Rb2LiRhF6 (R-3m) / DFT-HSE06 / theoretical energy band gap: 4.49 eV